rutile SnO₂, +0.8% strain applied along the [110] axis
functional: BEEF-vdW
frequency of the lowest Γ-point optical mode (negative values denote imaginary frequencies): 113.8 1/cm

dolomite (CaMg(CO₃)₂), interstitial Ca (Caᵢ)
functional: HSE06
remark: further charges may be stable
(2+/1+) CTL above the VBM: 4.17 eV
(2+/1+) CTL below the CBM: 3.04 eV
(1+/0) CTL above the VBM: 4.79 eV
(1+/0) CTL below the CBM: 2.42 eV

Ba₂LuAsO₆ (Fm-3m, no. 225)
functional: PET-OMat-S (machine-learned potential)
frequency of the lowest Γ-point optical mode (negative values denote imaginary frequencies): 121.0 1/cm
direction-averaged lattice contribution to the thermal conductivity at room temperature: 6.381 W/m·K
isotopically pure lattice thermal conductivity κ_pure at room temperature, averaged over x, y and z: 6.398 W/m·K

MgCd₅S₄Te₂ (Cm, no. 8)
functional: SevenNet-0 (machine-learned potential)
volume per atom: 28.7 Å³/atom

ScFe₅ (F-43m, no. 216)
functional: r2SCAN
ε_2^inter(3 eV): 15
ε_2^inter(5 eV): 8.0

ScNb₂Al (P4/mmm, no. 123)
functional: BEEF-vdW
frequency of the lowest Γ-point optical mode (negative values denote imaginary frequencies): 154.1 1/cm

NaPbVF₆ (P-31c, no. 163)
functional: r2SCAN+U
distance to the convex hull: 14 meV atom⁻¹
ρ: 4.81 g/cm3
formation energy with SOC: -2.918 eV atom⁻¹

Si₂N₂O(010) [Cmc2₁]/YPtSb(100) [F-43m] heterojunction
functional: r2SCAN+rVV10 with HSE06 band edges
valence band offset of Si₂N₂O with respect to YPtSb: -3.02 eV
conduction band offset of Si₂N₂O with respect to YPtSb: 2.99 eV